Calculated properties

Crystal & Space group & Functional & Remark & Unit-cell volume (16 atoms) [Å³] & Volume per atom [Å³] \\
\hline
Bi2ClS3ScSe & Cm, #8 & PET-OMat-S (machine-learned potential) & doubtful: it relaxed to a cell whose proportions differ from the given one's by over 8% & 413.6 & 25.85 \\